First-principles data

| Formula | Method | Remark | Interface separation energy [J m-2] |
|---|---|---|---|
| tetragonal MgAs₄(100) with a bcc Nb(110) overlayer | r2SCAN+rVV10 | this method failed a lab check: work of separation | 2.86 |